First-principles data

Crystal  Symmetry  Method  Result
AlSrSi  P-6m2  r²SCAN  unit cell volume (3 atoms) 74.61 Å³
Zn2CdMg2Te5  I-4m2  r²SCAN  volume of the conventional unit cell (20 atoms) 639.0 Å³
InSc5N6  C2/m  SevenNet-l3i5 (machine-learned potential)  volume of the conventional unit cell 282.6 Å³; number of formula units Z 2
ReMnCa3Se7  I4mm  GGA-PBEsol  conventional cell volume (Z = 2) 574.3 Å³
GaIn2AlRb4As4O2  P1  r²SCAN  volume of the unit cell 365.3 Å³; number of formula units Z 1; volume per atom 26.09 Å³
FeCo4Zn2Sn  P4/mmm  GGA-PBEsol  cell volume V (Z = 1) 95.79 Å³; volume per atom 11.97 Å³
Cr4Ti4CN3  I4mm  MACE-MPA-0 (machine-learned potential)  conventional cell volume (24 atoms) 253.2 Å³; volume per atom 10.55 Å³
LaZn3PbSi  P63/mmc  GGA-PBEsol  unit cell volume 246.2 Å³; number of formula units Z 2; volume per atom 20.52 Å³
WHfBaO6  Pnma  r²SCAN  unit cell volume (36 atoms) 587.9 Å³
HfNb2TaC4  P3m1  r²SCAN  unit cell volume (Z = 1) 109.1 Å³; volume per atom 13.64 Å³
CeSeCl  P21/c  r²SCAN+rVV10  unit cell volume (Z = 4) 354.6 Å³; volume per atom 29.55 Å³
SrNa2SiS4  P-42c  r²SCAN  cell volume V 414.3 Å³; number of atoms in the cell 16
ZnCdS2  P-4m2  Stillinger-Weber (force field)  cell volume V 88.63 Å³; number of atoms in the cell 4
PuCo3  C2/m  r²SCAN  unit cell volume (24 atoms) 343.9 Å³; volume per atom 14.33 Å³
SnY4CSb  Cmcm  r²SCAN  unit cell volume 725.8 Å³; number of formula units Z 4
PuUK2Te4  P2/m  r²SCAN+rVV10  unit cell volume 293.2 Å³; number of atoms in the cell 8
Pa2CoBiO8  I-4  r²SCAN+U  cell volume V 313.4 Å³; number of formula units Z 2
Hf2O  P42/mnm  r²SCAN+D3(BJ)-ATM  unit-cell volume 91.87 Å³; number of atoms in the cell 6
GaCdCu3S4  Fmm2  r²SCAN  volume of the unit cell (Z = 4) 671.4 Å³
Hf2CsN3  P63/mmc  r²SCAN  unit cell volume 183.1 Å³; number of atoms in the cell 12
CeFeInCl6  P42nm  r²SCAN+U  unit cell volume (Z = 2) 537.3 Å³
FeNi2SbO6  R3  r²SCAN  unit cell volume (hexagonal axes) 311.7 Å³; number of formula units Z 3
NiCoSb  F-43m  r²SCAN  unit-cell volume (Z = 4) 192.6 Å³; volume per atom 16.05 Å³
γ-WO3  -  GGA-PBEsol  unit cell volume 438.8 Å³; number of atoms in the cell 32
stannite-type ZnCu2GeS4  -  r²SCAN+rVV10  volume of the unit cell (16 atoms) 292.8 Å³; volume per atom 18.30 Å³
SnSi2Ge3  Imm2  MACE-MPA-0 (machine-learned potential)  unit cell volume 286.1 Å³; number of formula units Z 2
Al6Ga2Fe  P-62m  r²SCAN  volume of the unit cell (Z = 1) 138.2 Å³
BiAgBa  P63/mmc  r²SCAN+rVV10  unit cell volume 196.1 Å³; number of atoms in the cell 6; volume per atom 32.68 Å³
LiCr2As2  P-4m2  r²SCAN  unit cell volume (5 atoms) 98.85 Å³
Zn2Rh4HfGe  P4/mmm  r²SCAN  cell volume V (8 atoms) 113.8 Å³
Tl2Hg3Se4  Pnma  r²SCAN+rVV10  cell volume V 1011 Å³; number of atoms in the cell 36; volume per atom 28.07 Å³
CoSb3  Im-3  optB88-vdW  unit-cell volume 788.3 Å³; number of formula units Z 8